DFT results

[DD-RSH-CAM, with the vacuum from r2SCAN] InGa15N16 (space group P3m1), (10-10) surface, against: water: E_vac − E_VBM (DD-RSH-CAM) = 6.53 eV, E_vac − E_CBM (DD-RSH-CAM) = 3.14 eV
[DD-RSH-CAM, with the vacuum from r2SCAN+rVV10] BaV₂O₆ (barium metavanadate) (space group #162), (101̄1) slab: E_vac − E_VBM (DD-RSH-CAM) = 8.36 eV, E_vac − E_CBM (DD-RSH-CAM) = 4.46 eV
[DD-RSH-CAM, with the vacuum from r2SCAN] delafossite CuGaO2 (space group R-3m), (11-20) surface, against: water: E_vac − E_VBM (DD-RSH-CAM) = 5.93 eV, E_vac − E_CBM (DD-RSH-CAM) = 2.71 eV